crystal; space group; method; unit cell volume [Å³]; number of formula units Z; volume per atom [Å³]
orthorhombic Be1 Nb1 O4 Rb1; Pna2_1; r2SCAN meta-GGA; 454.4; 4; 16.23